Simulation summary

1. hexagonal Ba₂Li₂SbAs (P6̄m2, no. 187), Hᵢ: hybrid DFT (HSE06) transition level above valence band (+1/-1) 0.51 eV, transition level below conduction band (+1/-1) 0.83 eV
2. I23 Bi₁₂GeO₂₀(110)/R3̄m KNdTe₂(101̄4) junction: r2SCAN+rVV10 with HSE06 band edges (remark: 4f levels left out) valence offset (film less substrate) -2.20 eV
3. sodalite-type Mg₄P₆N₁₂S, Tb_Mg, defect formation energy minimized over growth conditions: r2SCAN with HSE06 band edges formation energy with Fermi level in mid gap 1.11 eV
4. orthorhombic PuGd₂O₆ (Immm, no. 71): DFT (r2SCAN) site moments (Gd) 6.85 μB, site moments (Pu) 2.22 μB
5. GaNb₂C MAX phase, uniaxial strain ∥ [0001]: -0.5%: HISS+SOC theoretical band gap 0.00 eV
6. K8Ag2WS8 (C2): DFT (r2SCAN) net magnetic moment 0.00 μB/atom
7. cubic V₄SiTe₄S₄ (F4̄3m, no. 216): r2SCAN and PBEsol+U (remark: signs depend on the cell's orientation) piezoelectric stress coefficient (e14) -0.03 C/m²
8. (210) cubic ordered Mg₀.₈₇₅Zn₀.₁₂₅O surface (Fm3̄m, no. 225): DFT (r2SCAN) surface energy 1.76 J/m2
9. C10H14Br2ClN (P-1): r2SCAN+rVV10 elastic constant (C11) 17.3 GPa, elastic constant (C12) 8.6 GPa, elastic constant (C13) 12.0 GPa, elastic constant (C22) 18.2 GPa, elastic constant (C23) 11.0 GPa, elastic constant (C33) 14.3 GPa
10. monoclinic VFeZnO₄ (C2/m, no. 12): r2SCAN+U and HSE06 electronic permittivity 4.89, ionic permittivity 9.28, refractive index 2.21, birefringence 0.052, reflectance below the gap 0.142, electronic polarisability 10.1 Å³ per formula unit
11. hexagonal AlMg₃B₈ (P6/mmm, no. 191): DFT (r2SCAN) shear modulus 132 GPa, Young's modulus 312 GPa, Poisson ratio 0.18, density 2.80 g/cm³, hydrostatic bulk modulus 160 GPa, universal anisotropy index 2.0
12. orthorhombic Al₂CuSr₂ (Immm, no. 71): DFT (r2SCAN) elastic constant (C11) 97.0 GPa, elastic constant (C12) 23.6 GPa, elastic constant (C13) 10.5 GPa, elastic constant (C22) 46.8 GPa, elastic constant (C23) 20.9 GPa, elastic constant (C33) 87.7 GPa